Simulation summary

According to r2SCAN+U, CrNbMo2O10 (Pmc21, #26) has a computed E_g of 2.6 eV. At the r2SCAN+U level, Ni2O3 (C2/m) shows a computed E_g of 0.1 eV. At the PBEsol+D3(BJ) level, C6H12N4O8Si (P-1, #2) shows a computed E_g of 3.3 eV. At the GGA-PBEsol level, the (11-20) facet of Hf4ZnInC2 (P-6m2, #187) (4.9 Å thick) shows a computed E_g of 0.0 eV.